| Formula | Space group | Theory | Result |
|---|---|---|---|
| TiWS4 | Cm | r2SCAN+rVV10 | cell volume 2919 Å³; number of formula units Z 26 |
| sodium zinc antimonide NaZnSb | P4/nmm | DFT-r2SCAN | unit cell volume 145.4 Å³; number of atoms in the cell 6 |
| potassium molybdenum chloride K2MoCl6 | Fm-3m | PET-OMat-S (machine-learned potential) | cell volume V (Z = 4) 1015 Å³ |
| potassium calcium arsenide K2CaAs2 | Immm | r2SCAN+rVV10 | conventional cell volume (10 atoms) 302.9 Å³ |
| intermetallic Pd2InGa | Cmmm | r2SCAN+SOC | volume of the unit cell 127.9 Å³; number of formula units Z 2; volume per atom 15.99 Å³ |
| Rb8SSeTe2 | P2/m | DFT-r2SCAN | unit cell volume 559.2 Å³; number of formula units Z 1; volume per atom 46.60 Å³ |
| intermetallic Rh3Co13 | Cmm2 | DFT-PBEsol | volume of the unit cell 353.5 Å³; number of atoms in the cell 32 |
| KSbCuO3 | Imm2 | DFT-PBE | unit cell volume (12 atoms) 176.8 Å³ |